When AcC6 [P6/mmm] is calculated with PBEsol, quasi-harmonic to first order, at constant pressure, with the electrons' part, if any, the heat capacity at constant pressure at 300 K by PBEsol is 84.7 J/(mol K).

When Pd3HgTlSe2 [R-3m] is calculated with PBEsol, quasi-harmonic to first order, at constant pressure, the heat capacity at constant pressure at 300 K by PBEsol is 175.0 J/(mol K).

When rhombohedral AgLaO$_{2}$ [No. 166] is calculated with PBEsol, quasi-harmonic to first order, at constant pressure, the heat capacity at constant pressure at 300 K by PBEsol is 86.0 J/(mol K).

When rhombohedral Y$_{2}$PaCH$_{4}$ [No. 160] is calculated with PBEsol, quasi-harmonic to first order, at constant pressure, the heat capacity at constant pressure at 300 K by PBEsol is 112.0 J/(mol K).

We ran PBEsol, quasi-harmonic to first order, at constant pressure, with the electrons' part, if any on BaPtSn3 [I4mm] and found that its heat capacity at constant pressure at 300 K by PBEsol is 125.5 J/(mol K).

We ran PBEsol, quasi-harmonic to first order, at constant pressure, with the electrons' part, if any on tetragonal SmZn$_{2}$Ge$_{2}$ [No. 139] and found that its heat capacity at constant pressure at 300 K by PBEsol is 125.0 J/(mol K).

When hexagonal HfTi$_{2}$B$_{6}$ [No. 191] is calculated with PBEsol, quasi-harmonic to first order, at constant pressure, the heat capacity at constant pressure at 300 K by PBEsol is 137.7 J/(mol K).

We ran PBEsol, quasi-harmonic to first order, at constant pressure on cubic thorium monoantimonide (ThSb) [No. 225] and found that its heat capacity at constant pressure at 300 K by PBEsol is 50.2 J/(mol K).

We ran PBEsol, quasi-harmonic to first order, at constant pressure, with the electrons' part, if any on PuCr2B6 [Immm] and found that its heat capacity at constant pressure at 300 K by PBEsol is 146.7 J/(mol K).

When tetragonal DyCoIn$_{5}$ [No. 123] is calculated with PBEsol, quasi-harmonic to first order, at constant pressure, with the electrons' part, if any, the heat capacity at constant pressure at 300 K by PBEsol is 175.7 J/(mol K).

When cubic CaZn [No. 221] is calculated with PBEsol, quasi-harmonic to first order, at constant pressure, with the electrons' part, if any, the heat capacity at constant pressure at 300 K by PBEsol is 50.6 J/(mol K).

When hexagonal La$_{2}$Al$_{2}$I [No. 194] is calculated with PBEsol, quasi-harmonic to first order, at constant pressure, the heat capacity at constant pressure at 300 K by PBEsol is 120.5 J/(mol K).

We ran PBEsol, quasi-harmonic to first order, at constant pressure, with the electrons' part, if any on trigonal Lu$_{3}$ThSn$_{2}$C$_{2}$ [No. 156] and found that its heat capacity at constant pressure at 300 K by PBEsol is 185.6 J/(mol K).

When monoclinic Zr$_{4}$RuOsSi$_{4}$ [No. 8] is calculated with PBEsol, quasi-harmonic to first order, at constant pressure, with the electrons' part, if any, the heat capacity at constant pressure at 300 K by PBEsol is 227 J/(mol K).

When PrPd2Hg4Tl3 [Amm2] is calculated with PBEsol, quasi-harmonic to first order, at constant pressure, with the electrons' part, if any, the heat capacity at constant pressure at 300 K by PBEsol is 262 J/(mol K).

We ran PBEsol, quasi-harmonic to first order, at constant pressure on orthorhombic LaPdGe$_{2}$ [No. 63] and found that its heat capacity at constant pressure at 300 K by PBEsol is 98.8 J/(mol K).

We ran PBEsol, quasi-harmonic to first order, at constant pressure, with the electrons' part, if any on tetragonal VReTcP [No. 82] and found that its heat capacity at constant pressure at 300 K by PBEsol is 91.6 J/(mol K).

When orthorhombic palladium diarsenide (PdAs2) [No. 58] is calculated with PBEsol, quasi-harmonic to first order, at constant pressure, the heat capacity at constant pressure at 300 K by PBEsol is 71.7 J/(mol K).

When cubic InAl$_{3}$ [No. 221] is calculated with PBEsol, quasi-harmonic to first order, at constant pressure, the heat capacity at constant pressure at 300 K by PBEsol is 102.4 J/(mol K).

We ran PBEsol, quasi-harmonic to first order, at constant pressure on cubic CaTl$_{3}$ [No. 221] and found that its heat capacity at constant pressure at 300 K by PBEsol is 105.6 J/(mol K).

When orthorhombic CaPbSn [No. 63] is calculated with PBEsol, quasi-harmonic to first order, at constant pressure, with the electrons' part, if any, the heat capacity at constant pressure at 300 K by PBEsol is 77.1 J/(mol K).

We ran PBEsol, quasi-harmonic to first order, at constant pressure on tetragonal YAu$_{2}$Si$_{2}$ [No. 139] and found that its heat capacity at constant pressure at 300 K by PBEsol is 119.5 J/(mol K).

We ran PBEsol, quasi-harmonic to first order, at constant pressure, with the electrons' part, if any on monoclinic TbScW$_{2}$C$_{3}$ [No. 8] and found that its heat capacity at constant pressure at 300 K by PBEsol is 136.5 J/(mol K).

When monoclinic Mo$_{3}$Al$_{8}$ [No. 12] is calculated with PBEsol, quasi-harmonic to first order, at constant pressure, with the electrons' part, if any, the heat capacity at constant pressure at 300 K by PBEsol is 241 J/(mol K).

We ran PBEsol, quasi-harmonic to first order, at constant pressure on monoclinic AlSiS$_{4}$ [No. 12] and found that its heat capacity at constant pressure at 300 K by PBEsol is 126.6 J/(mol K).

When hexagonal LuPdAs [No. 189] is calculated with PBEsol, quasi-harmonic to first order, at constant pressure, with the electrons' part, if any, the heat capacity at constant pressure at 300 K by PBEsol is 74.4 J/(mol K).

When MnP-type nickel germanide (NiGe) is calculated with PBEsol, quasi-harmonic to first order, at constant pressure, the heat capacity at constant pressure at 300 K by PBEsol is 47.8 J/(mol K).

When PaAs [Fm-3m] is calculated with PBEsol, quasi-harmonic to first order, at constant pressure, the heat capacity at constant pressure at 300 K by PBEsol is 50.0 J/(mol K).

We ran PBEsol, quasi-harmonic to first order, at constant pressure on SiO2 [I-42d] and found that its heat capacity at constant pressure at 300 K by PBEsol is 45.6 J/(mol K). In the lab, SiO2 (quartz α) shows a heat capacity of 44.43 J/(mol K).

When orthorhombic Pa$_{2}$Os$_{3}$Al$_{9}$ [No. 63] is calculated with PBEsol, quasi-harmonic to first order, at constant pressure, with the electrons' part, if any, the heat capacity at constant pressure at 300 K by PBEsol is 318 J/(mol K).

We ran PBEsol, quasi-harmonic to first order, at constant pressure on cubic antiperovskite Ni$_{3}$ZnN and found that its heat capacity at constant pressure at 300 K by PBEsol is 111.0 J/(mol K).

When zirconium carbosulfide MAX phase (Zr2CS) is calculated with PBEsol, quasi-harmonic to first order, at constant pressure, the heat capacity at constant pressure at 300 K by PBEsol is 82.8 J/(mol K).